First-principles data

r2SCAN+SOC gives wurtzite aluminium antimonide in P63mc, hexagonal (remark: The undoped crystal's own electrons and holes change the coefficient by 10 μV/K or more up to 10¹⁸ per cm³ at 900 K, and the second set's often at heavier doping and lower temperature too. Those values hang on the gap, and on giving electrons and holes the same relaxation time. r2SCAN usually makes a gap too narrow. HSE06 gives these bands a gap of 1.42 eV) an intrinsic Seebeck coefficient at 900 K of -284 uV/K.
HSE06+SOC predicts that Cu2CdSiTeS3 in Cm, monoclinic has an intrinsic Seebeck coefficient at 900 K of -545 uV/K.
r2SCAN+SOC predicts that Ba2GeTe2S2 in P21/m (remark: The undoped crystal's own electrons and holes change the coefficient by 10 μV/K or more up to 10¹⁸ per cm³ at 900 K, and the second set's often at heavier doping and lower temperature too. Those values hang on the gap, and on giving electrons and holes the same relaxation time. r2SCAN usually makes a gap too narrow. HSE06 gives these bands a gap of 1.49 eV) has an intrinsic Seebeck coefficient at 600 K of -155 uV/K and an intrinsic Seebeck coefficient at 900 K of -172 uV/K.
r2SCAN+SOC predicts that molybdenum tetraphosphide (MoP4) in C2/c, monoclinic (remark: The undoped crystal's own electrons and holes change the coefficient by 10 μV/K or more up to 10²⁰ per cm³ at 300 K, up to 10²⁰ at 600 K and up to 10²⁰ at 900 K, and the second set's often at heavier doping and lower temperature too. Those values, of which some even have their sign reversed, hang on the overlap, and on giving electrons and holes the same relaxation time. r2SCAN can close a real gap. HSE06 gives these bands a gap of 0.03 eV) has a Seebeck coeff. (intrinsic, 3rd most conductive direction, 300 K) of -47 uV/K, a Seebeck coeff. (intrinsic, 3rd most conductive direction, 600 K) of -75 uV/K and a Seebeck coeff. (intrinsic, 3rd most conductive direction, 900 K) of -90 uV/K.